Simulation summary

ZnYAsO (P4/nmm); DFT (PBE); unit cell volume (8 atoms): 140.5 Å³; volume per atom: 17.57 Å³
Zn3Ag4Mg2 (C2/m); r2SCAN meta-GGA; unit cell volume: 298.4 Å³; number of atoms in the cell: 18
Al3OsTa2 (P63/mmc); r2SCAN meta-GGA; unit cell volume: 183.7 Å³; number of formula units Z: 2
In2TlK3Br6 (C2/m); r2SCAN+rVV10; unit cell volume (24 atoms): 850.3 Å³; volume per atom: 35.43 Å³
ScMn2GaGe (I4mm); r2SCAN meta-GGA; unit cell volume (10 atoms): 169.0 Å³
InSr2Cl3F2 (I4/mmm); r2SCAN meta-GGA; unit cell volume: 395.2 Å³; number of atoms in the cell: 16
Pt2IrFe2 (Immm); r2SCAN meta-GGA; unit cell volume: 140.5 Å³; number of formula units Z: 2
RuSm3 (Pnma); DFT (PBE); unit cell volume: 453.8 Å³; number of formula units Z: 4
GeRuSi (Pnma); DFT (PBEsol); unit cell volume: 174.4 Å³; number of atoms in the cell: 12; volume per atom: 14.53 Å³
Cu3K3P2 (R-3m); r2SCAN+rVV10; unit cell volume (hexagonal axes): 541.9 Å³; number of atoms in the cell: 24
UBi (Pm-3m); SevenNet-l3i5 (machine-learned potential); unit cell volume (2 atoms): 56.15 Å³
In6ZnGeN8 (P3m1); SevenNet-0 (machine-learned potential); unit cell volume: 240.4 Å³; number of formula units Z: 1
Ag4Pt (Im-3m); r2SCAN meta-GGA; unit cell volume: 221.9 Å³; number of atoms in the cell: 10
In2MgGeN4 (Pmn21); r2SCAN+rVV10; unit cell volume (Z = 2): 215.8 Å³
C15 ScIr2 (Fd-3m); HSEsol; unit cell volume (Z = 8): 387.6 Å³; volume per atom: 16.15 Å³
Cs2GeCl5I (I4mm); HSE06 hybrid DFT; unit cell volume (Z = 2): 624.7 Å³; volume per atom: 34.70 Å³